Calculated properties

Within DFT-r2SCAN, Sr₇Nb₆O₂₁ in R-3, no. 148 is found to have a mean Bader basin volume (Sr) of 16.2 Å³, a mean Bader basin volume (Nb) of 9.3 Å³ and a mean Bader basin volume (O) of 13.5 Å³.
Within r2SCAN+rVV10, HgGe₂S₂ in R-3m, no. 166 is found to have a mean Bader basin volume (Hg) of 34.2 Å³, a mean Bader basin volume (Ge) of 15.8 Å³ and a mean Bader basin volume (S) of 25.1 Å³.
Rb₃BaMg₂F₉ in P-3m1, no. 164 was studied in DFT-r2SCAN, where its mean Bader basin volume (Rb) equals 24.6 Å³, its mean Bader basin volume (Ba) equals 24.2 Å³, its mean Bader basin volume (Mg) equals 4.6 Å³ and its mean Bader basin volume (F) equals 15.7 Å³.
Mg₅HfAu₆ in Immm, no. 71 was studied in DFT-r2SCAN, where its mean Bader basin volume (Mg) equals 5.8 Å³, its mean Bader basin volume (Hf) equals 13.2 Å³ and its mean Bader basin volume (Au) equals 28.9 Å³.
Ti₂Zn₃ in I4/mmm, no. 139 was studied in DFT-r2SCAN, where its mean Bader basin volume (Ti) equals 12.2 Å³ and its mean Bader basin volume (Zn) equals 17.0 Å³.
AuInSn in Pnma, no. 62 was studied in DFT-r2SCAN, where its mean Bader basin volume (Au) equals 26.0 Å³, its mean Bader basin volume (In) equals 22.4 Å³ and its mean Bader basin volume (Sn) equals 24.7 Å³.
Yb₂MgSi₂ in P4/mbm, no. 127 was studied in DFT-r2SCAN, where its mean Bader basin volume (Yb) equals 17.4 Å³, its mean Bader basin volume (Mg) equals 12.3 Å³ and its mean Bader basin volume (Si) equals 30.7 Å³.
Within DFT-r2SCAN, RbNaGeF₆ in P312, no. 149 is found to have a mean Bader basin volume (Rb) of 27.4 Å³, a mean Bader basin volume (Na) of 8.3 Å³, a mean Bader basin volume (Ge) of 5.5 Å³ and a mean Bader basin volume (F) of 16.7 Å³.
Within DFT-r2SCAN, VIr4Ga3 in I4/mmm is found to have a mean Bader basin volume (V) of 8.7 Å³, a mean Bader basin volume (Ir) of 18.0 Å³ and a mean Bader basin volume (Ga) of 10.2 Å³.
Within DFT-r2SCAN, HfTaSnC in P-3m1, no. 164 is found to have a mean Bader basin volume (Hf) of 13.6 Å³, a mean Bader basin volume (Ta) of 14.0 Å³, a mean Bader basin volume (Sn) of 25.4 Å³ and a mean Bader basin volume (C) of 12.8 Å³.
CsAu₅Ga₉ in P6₃/mmc, no. 194 was studied in DFT-r2SCAN, where its mean Bader basin volume (Cs) equals 35.5 Å³, its mean Bader basin volume (Au) equals 25.5 Å³ and its mean Bader basin volume (Ga) equals 16.6 Å³.
ZrGa in I41/amd was studied in DFT-r2SCAN, where its mean Bader basin volume (Zr) equals 16.5 Å³ and its mean Bader basin volume (Ga) equals 21.9 Å³.
CaPd2Al in Pmmn was studied in DFT-r2SCAN, where its mean Bader basin volume (Ca) equals 14.4 Å³, its mean Bader basin volume (Pd) equals 27.5 Å³ and its mean Bader basin volume (Al) equals 10.7 Å³.
Tl₃La₂YSe₆ in C2/m, no. 12 was studied in r2SCAN+rVV10, where its mean Bader basin volume (Tl) equals 31.6 Å³, its mean Bader basin volume (La) equals 22.1 Å³, its mean Bader basin volume (Y) equals 15.6 Å³ and its mean Bader basin volume (Se) equals 35.5 Å³.
Within DFT-r2SCAN, ZnTaO3F in P-1 is found to have a mean Bader basin volume (Zn) of 10.3 Å³, a mean Bader basin volume (Ta) of 9.5 Å³, a mean Bader basin volume (O) of 14.4 Å³ and a mean Bader basin volume (F) of 13.4 Å³.
SrCa₃Co in P2₁/m, no. 11 was studied in DFT-r2SCAN, where its mean Bader basin volume (Sr) equals 45.6 Å³, its mean Bader basin volume (Ca) equals 32.6 Å³ and its mean Bader basin volume (Co) equals 39.5 Å³.
Within DFT-r2SCAN, YMoN₃ in P2₁/m, no. 11 is found to have a mean Bader basin volume (Y) of 14.0 Å³, a mean Bader basin volume (Mo) of 11.2 Å³ and a mean Bader basin volume (N) of 16.6 Å³.
BiGaSnO₅ in C2/c, no. 15 was studied in DFT-r2SCAN, where its mean Bader basin volume (Bi) equals 18.2 Å³, its mean Bader basin volume (Ga) equals 8.8 Å³, its mean Bader basin volume (Sn) equals 9.8 Å³ and its mean Bader basin volume (O) equals 13.9 Å³.
Within r2SCAN+U, RbFeCr₂O₈ in Pnma, no. 62 is found to have a mean Bader basin volume (Rb) of 25.8 Å³, a mean Bader basin volume (Fe) of 7.4 Å³, a mean Bader basin volume (Cr) of 7.2 Å³ and a mean Bader basin volume (O) of 15.9 Å³.
Pd₃CuAl in Cmcm, no. 63 was studied in DFT-r2SCAN, where its mean Bader basin volume (Pd) equals 17.4 Å³, its mean Bader basin volume (Cu) equals 10.9 Å³ and its mean Bader basin volume (Al) equals 6.0 Å³.
Hf2Ti3N4 in P-3m1 was studied in DFT-r2SCAN, where its mean Bader basin volume (Hf) equals 10.6 Å³, its mean Bader basin volume (Ti) equals 11.7 Å³ and its mean Bader basin volume (N) equals 11.7 Å³.
Within DFT-r2SCAN, BaGaSnH in P3m1, no. 156 is found to have a mean Bader basin volume (Ba) of 28.2 Å³, a mean Bader basin volume (Ga) of 21.6 Å³, a mean Bader basin volume (Sn) of 37.8 Å³ and a mean Bader basin volume (H) of 9.5 Å³.
CaRuP in P4/nmm, no. 129 was studied in DFT-r2SCAN, where its mean Bader basin volume (Ca) equals 14.8 Å³, its mean Bader basin volume (Ru) equals 16.8 Å³ and its mean Bader basin volume (P) equals 23.8 Å³.
Within r2SCAN+rVV10, C₈H₁₀N₄O₄ in P-1, no. 2 is found to have a mean Bader basin volume (C) of 7.9 Å³, a mean Bader basin volume (H) of 4.2 Å³, a mean Bader basin volume (O) of 16.6 Å³ and a mean Bader basin volume (N) of 13.9 Å³.
Sc8NiCu2 in C2/m was studied in DFT-r2SCAN, where its mean Bader basin volume (Sc) equals 14.7 Å³, its mean Bader basin volume (Ni) equals 36.7 Å³ and its mean Bader basin volume (Cu) equals 33.4 Å³.
LaSb₂P in Pm, no. 6 was studied in r2SCAN+rVV10, where its mean Bader basin volume (La) equals 22.5 Å³, its mean Bader basin volume (Sb) equals 29.3 Å³ and its mean Bader basin volume (P) equals 29.0 Å³.
Co₅RuAl₆ in Cmmm, no. 65 was studied in DFT-r2SCAN, where its mean Bader basin volume (Co) equals 17.4 Å³, its mean Bader basin volume (Ru) equals 23.5 Å³ and its mean Bader basin volume (Al) equals 5.0 Å³.
La₂RhIr₄Ge₃ in P-4m2, no. 115 was studied in DFT-r2SCAN, where its mean Bader basin volume (La) equals 20.0 Å³, its mean Bader basin volume (Rh) equals 17.0 Å³, its mean Bader basin volume (Ir) equals 21.5 Å³ and its mean Bader basin volume (Ge) equals 14.6 Å³.
SrHfTe₃ in C2/m, no. 12 was studied in r2SCAN+rVV10, where its mean Bader basin volume (Sr) equals 20.3 Å³, its mean Bader basin volume (Hf) equals 15.2 Å³ and its mean Bader basin volume (Te) equals 48.1 Å³.
Fe₂CoRuP₂ in Pmc2₁, no. 26 was studied in DFT-r2SCAN, where its mean Bader basin volume (Fe) equals 9.7 Å³, its mean Bader basin volume (Co) equals 9.5 Å³, its mean Bader basin volume (Ru) equals 13.7 Å³ and its mean Bader basin volume (P) equals 12.6 Å³.
Within DFT-r2SCAN, Fe₄ZnAl₅ in Pmmm, no. 47 is found to have a mean Bader basin volume (Fe) of 18.0 Å³, a mean Bader basin volume (Zn) of 16.3 Å³ and a mean Bader basin volume (Al) of 8.2 Å³.
LuRuGe in Pnma, no. 62 was studied in DFT-r2SCAN, where its mean Bader basin volume (Lu) equals 14.4 Å³, its mean Bader basin volume (Ru) equals 20.8 Å³ and its mean Bader basin volume (Ge) equals 18.1 Å³.